Simulation summary

When Sr2NiIrGe2 (Ibam) is calculated with r2SCAN+rVV10, the rigidity modulus is 26.8 GPa, the Young's modulus is 63.5 GPa, the Poisson's coefficient ν is 0.19, the ρ is 6.54 g/cm3, the inverse volume compressibility is 24.7 GPa and the AU is 3.1.
When Sr2AgAuO4 (C2/m) is calculated with DFT-r2SCAN, the rigidity modulus is 33.6 GPa, the Young's modulus is 89.9 GPa, the Poisson's coefficient ν is 0.34, the ρ is 7.23 g/cm3, the inverse volume compressibility is 91.2 GPa and the AU is 0.71.
We ran DFT-r2SCAN on Al4GeS7 (Pmn2_1) and found that its rigidity modulus is 14 GPa and its Young's modulus is 36 GPa.
We ran DFT-r2SCAN on AlV3O9 (C2/c) and found that its rigidity modulus is 35 GPa and its Young's modulus is 85 GPa.